Calculated properties

With HSE06 with spin–orbit coupling, we obtain for holes in La2TiO5 in Pnma a peak thermoelectric power factor per relaxation time at room temperature of 14 ×10¹⁰ W/(m K² s), a peak thermoelectric power factor per relaxation time at 600 K of 16 ×10¹⁰ W/(m K² s) and a peak thermoelectric power factor per relaxation time at 900 K of 16 ×10¹⁰ W/(m K² s).

Calculations on tetragonal Ti3Ga in I4/mmm, #139 with HISS yield an average DOS within approximately ±0.2 eV of the Fermi level of 0.491 states/eV per atom and a ⟨vF⟩ of 4.494 10⁵ m/s.

Calculations on the (001) surface of Cu2HgSnTe2S2 in C2 (ending in half a plane of Hg over Te) with r2SCAN+rVV10 yield a surface formation energy of 0.49 J/m^2.

Calculations on rhombohedral La2ZrCo9 in R-3m, #166 with DFT (r2SCAN) yield a net spin moment of 0.96 μ_B/atom.

Calculations on monoclinic InSbS in Cm, #8 with hybrid DFT (HSE06) yield an electronic part of the relative permittivity (εel) of 9.90, a refractive index n of 3.15, an optical birefringence of 0.461, a R (below Eg) of 0.268 and an αe of 14.9 Å³ per formula unit.

Calculations on monoclinic Rb3NpS4 in P2/c, #13 with r2SCAN+rVV10 yield a largest magnetic moment from the spin density integrated over an atomic sphere of 2.42 μ_B.

With DFT (r2SCAN), we obtain for monoclinic NaCaSiO3(OH) in P21, #4 (at 300 K) a thermal-conductivity-weighted median phonon group velocity of 3.5 km/s.

Calculations on the (10-11) hexagonal YMgCu2 surface in P63/mmc, #194 (top layer Mg, then Y and, on the other side, top layer Y, then Cu) with DFT (r2SCAN) yield a mean surface energy γ of 1.35 J/m^2 and a mean direction-averaged surface stress (tensile positive) of 1.2 N/m.

Calculations on orthorhombic YHfGe4 in Amm2, #38 with DFT (r2SCAN) yield a lightness (L*) of 78, a color coordinate a* of 2, a b* (CIELAB color) of 2 and a chroma C* of 3.

Calculations on NaPrW2O8 in C2/m with hybrid DFT (HSE06) (remark: 4f levels left out) yield a computed energy band gap of 5.21 eV.

With DFT (r2SCAN), we obtain for orthorhombic Ca2Pd2Bi in Immm, #71 (remark: with spin-orbit coupling) a ΔE vs. competing phases of 54 meV atom⁻¹.

With DFT (r2SCAN), we obtain for TlCaHfF7 in Cmcm a Vzz(Tl) of -6.63 ×10²¹ V/m², an asymmetry parameter of the electric field gradient at Tl of 0.62, a Vzz(Ca) of -1.44 ×10²¹ V/m², an asymmetry parameter of the electric field gradient at Ca of 0.82, a Ca NQCC (absolute value) of 1.42 MHz and a Ca NQR frequency ν_NQR (highest line) of 0.283 MHz.